Q: What does r2SCAN with HSE06 band edges give for an yttrium-on-copper antisite (Y_Cu) in CuYS2 (space group Pnma, No. 62)?
A: The number of unpaired spins in charge state +2 is 0.00, the number of unpaired spins in charge state +1 is 1, the number of unpaired spins in charge state 0 is 2 and the number of unpaired spins in charge state -1 is 3.

Q: What does r2SCAN with HSE06 band edges give for F on O's site in Ca4NiO6 (space group R-3c) (remark: further charges may be stable)?
A: The number of unpaired spins in charge state +1 is 0.00 and the number of unpaired spins in charge state 0 is 1.

Task: estimate the r2SCAN with HSE06 band edges result for sulfur at the phosphorus position (S_P) in SrP3 (space group C2/m, No. 12) (8j site at (0.15, 0.25, 0.99)).
Answer: number of unpaired spins in charge state +1 0.00, number of unpaired spins in charge state 0 1 and number of unpaired spins in charge state -1 0.00

Q: What does r2SCAN+rVV10 with HSE06 band edges give for fluorine at the sulfur position (F_S) in Nb2S9 (space group P-1, No. 2) (crystallographic site 2i, (x, y, z) = (0.4, 0.09, 0.21))?
A: The number of unpaired spins in charge state +1 is 0.00, the number of unpaired spins in charge state 0 is 1 and the number of unpaired spins in charge state -1 is 0.00.

Q: What does r2SCAN+rVV10 with HSE06 band edges give for a tellurium-on-gallium antisite (Te_Ga) in defect chalcopyrite Ga2ZnTe4 (space group I-4, No. 82) (crystallographic site 2c, frac. coords. [0, 0.5, 0.25])?
A: The number of unpaired spins in charge state +1 is 0.00, the number of unpaired spins in charge state 0 is 1, the number of unpaired spins in charge state -1 is 0.00, the number of unpaired spins in charge state -2 is 1 and the number of unpaired spins in charge state -3 is 0.00.

Q: What does r2SCAN with HSE06 band edges give for a vacancy on the gallium sublattice (V_Ga) in ordered Ga0.25Al0.75P (space group P-43m, No. 215) (remark: further charges may be stable)?
A: The number of unpaired spins in charge state +3 is 0.00, the number of unpaired spins in charge state +1 is 0.00, the number of unpaired spins in charge state -1 is 2, the number of unpaired spins in charge state -2 is 1 and the number of unpaired spins in charge state -3 is 0.00.

Task: estimate the r2SCAN with HSE06 band edges result for Ca vacancy in Ca2SnO4 (space group Pbam) (remark: further charges may be stable).
Answer: number of unpaired spins in charge state +2 2, number of unpaired spins in charge state -1 1 and number of unpaired spins in charge state -2 0.00

Task: estimate the r2SCAN with HSE06 band edges result for a vacancy on the barium sublattice (V_Ba) in BaS2O7 (space group P-1, No. 2) (Wyckoff position 1h (0.5, 0.5, 0.5)) (remark: further charges may be stable; From another starting structure this defect rearranged the whole cell, so a lower form exists, its energies are upper limits, and its levels may be wrong).
Answer: number of unpaired spins in charge state -1 1 and number of unpaired spins in charge state -2 0.00

Q: What does r2SCAN with HSE06 band edges give for O vacancy in Mg6ZrO8 (space group Fm-3m) (site 24e at 0.24 0 0) (remark: The perfect crystal gains by a distortion that a defect or a carrier set off in another calculation, so it is probably unstable at 0 K, and these numbers are for the undistorted form)?
A: The number of unpaired spins in charge state +2 is 0.00, the number of unpaired spins in charge state +1 is 1, the number of unpaired spins in charge state 0 is 0.00 and the number of unpaired spins in charge state -1 is 1.

Q: What does r2SCAN with HSE06 band edges give for zirconium at the lutetium position (Zr_Lu) in TaLuO4 (space group I41/a, No. 88)?
A: The number of unpaired spins in charge state +1 is 0.00, the number of unpaired spins in charge state 0 is 1 and the number of unpaired spins in charge state -1 is 0.00.

Q: What does r2SCAN+rVV10 with HSE06 band edges give for lithium at the magnesium position (Li_Mg) in CaAl2Si2-type Mg2BaAs2 (remark: further charges may be stable)?
A: The number of unpaired spins in charge state 0 is 1 and the number of unpaired spins in charge state -1 is 0.00.

Q: What does r2SCAN with HSE06 band edges give for lanthanum at the calcium position (La_Ca) in Sc2CaO4 (space group Fd-3m, No. 227) (remark: further charges may be stable)?
A: The number of unpaired spins in charge state +1 is 0.00 and the number of unpaired spins in charge state 0 is 1.

Q: What does r2SCAN+rVV10 with HSE06 band edges give for a vacancy on the carbon sublattice (V_C) in ZnC6H2O4N2·2H2O (space group P-1, No. 2) (crystallographic site 2i, (x, y, z) = (0.09, 0.88, 0.38))?
A: The number of unpaired spins in charge state +1 is 1 and the number of unpaired spins in charge state 0 is 0.00.

Task: estimate the r2SCAN+rVV10 with HSE06 band edges result for rhenium at the molybdenum position (Re_Mo) in 3R-MoSe2 (space group R3m, No. 160).
Answer: number of unpaired spins in charge state +1 0.00 and number of unpaired spins in charge state 0 1

Q: What does r2SCAN with HSE06 band edges give for carbon at the oxygen position (C_O) in tetragonal LaOF?
A: The number of unpaired spins in charge state +4 is 0.00, the number of unpaired spins in charge state +1 is 1, the number of unpaired spins in charge state 0 is 0.00, the number of unpaired spins in charge state -1 is 1 and the number of unpaired spins in charge state -2 is 0.00.

Task: estimate the r2SCAN with HSE06 band edges result for iron at the magnesium position (Fe_Mg) in ordered Mg0.5Zn0.5S (space group Pmc21, No. 26).
Answer: number of unpaired spins in charge state +1 5, number of unpaired spins in charge state 0 4 and number of unpaired spins in charge state -1 3